Simulation summary

crystal  symmetry  method  result
Ca2 Ga2 Zn3  C2/m, no. 12  DFT (r2SCAN)  cell volume V 279.2 Å³; number of formula units Z 2
TiNb2Pt  P42/mmc  DFT (r2SCAN)  cell volume V 134.8 Å³; number of formula units Z 2
ordered PdNiGe0.5Si1.5  Pm, no. 6  PET-OMat-S (machine-learned potential)  cell volume V (8 atoms) 112.3 Å³; volume per atom 14.04 Å³
Cd1 Ge1 Pb2 Rh2  Fmm2, no. 42  DFT (LDA)  cell volume V 457.3 Å³; number of formula units Z 4
Hg3 Mg2 Te6 Zn1  Cm, no. 8  SevenNet-l3i5 (machine-learned potential)  cell volume V 839.7 Å³; number of formula units Z 2
trigonal selenium  -  r²SCAN+D3(BJ)  cell volume V (3 atoms) 81.01 Å³; volume per atom 27.00 Å³
Mo1 Pd1 Zr2  Fm-3m, no. 225  DFT-PBEsol  cell volume V 285.2 Å³; number of atoms in the cell 16
Al3BP4  P-43m  SevenNet-l3i5+D3(BJ) (machine-learned potential)  cell volume V 137.9 Å³; number of atoms in the cell 8
Cr1 O7 Si1 Te1  P1, no. 1  r²SCAN+rVV10  cell volume V (Z = 6) 735.0 Å³
Ir1 Ni1 Si3 V1  R3m, no. 160  DFT-PBEsol  cell volume V (hexagonal axes) 255.6 Å³; number of atoms in the cell 18; volume per atom 14.20 Å³
Cd1 Pb2 Se3  P-3m1, no. 164  DFT (LDA)  cell volume V (Z = 1) 151.8 Å³
Cl4 In1 Mo1 O1  C2, no. 5  r²SCAN+rVV10  cell volume V (Z = 2) 327.4 Å³; volume per atom 23.39 Å³
Ni2 Se3 Ta1  P2_1/m, no. 11  r²SCAN+rVV10  cell volume V (12 atoms) 230.4 Å³
Ba1 Cl2 F2 Sr1  Imma, no. 74  PBE+D3(BJ)  cell volume V 523.1 Å³; number of formula units Z 4
manganese pyrovanadate  C2/c, no. 15  PET-OMat-S (machine-learned potential)  cell volume V (Z = 4) 657.2 Å³
Na2 S3 Se1 Si1 Sr1  Cm, no. 8  PET-MAD-S 1.6 (machine-learned potential)  cell volume V (16 atoms) 367.9 Å³